First-principles data

crystal	space group	system	theory	result
monoclinic Ca₄GeTe₂S₃	C2, no. 5	-2.4% [100] uniaxial strain, lateral dimensions fixed	HSE06	mean distance to the closest neighbouring atom 2.749 Å; d_min(S–first shell) 2.406 Å; longest center-to-vertex distance in the S coordination polyhedron 3.045 Å
rhombohedral chromium diboride (11-20)	R-3m, no. 166	slab thickness = 8.7 Å	PBEsol	mean distance to the closest neighbouring atom 1.824 Å; distance between the top and bottom atomic planes of the slab 7.419 Å; shortest interatomic distance d_min 1.632 Å
orthorhombic ordered Sn₀.₄Si₀.₆	Imma, no. 74	using the Ge₂Si₃ cell parameters	r²SCAN	mean distance to the closest neighbouring atom 2.328 Å; average Sn-site bond length (4 nearest neighbors) 2.473 Å
trigonal tantalum disulfide	P-3m1, no. 164	using the TaSe₂ cell parameters	r2SCAN+D3(BJ)	mean distance to the closest neighbouring atom 2.491 Å; average S-site bond length (3 nearest neighbors) 2.491 Å
monoclinic In₂HfSiO₇ (010)	Cm, no. 8	slab thickness = 8.8 Å	HSE06	mean distance to the closest neighbouring atom 1.832 Å; distance between the top and bottom atomic planes of the slab 8.085 Å; shortest interatomic distance d_min 1.617 Å
rhombohedral Pb₃Ge₅	R3m, no. 160	using the Sn₃Ge₅ cell parameters	r²SCAN	mean distance to the closest neighbouring atom 2.542 Å; average Pb-site bond length (4 nearest neighbors) 2.785 Å
Ni4Ag5	I4/mmm	on the lattice of Ni4Cu5	r²SCAN	mean distance to the closest neighbouring atom 2.357 Å; average Ag-site bond length (12 nearest neighbors) 2.525 Å
monoclinic La₄FeCuCo₂Ge₈	Cm, no. 8	(001) biaxial strain, ε∥ = -4.5%, ε⊥ = 0	r²SCAN	mean distance to the closest neighbouring atom 2.508 Å; d_min(La–first shell) 3.075 Å; longest center-to-vertex distance in the La coordination polyhedron 3.690 Å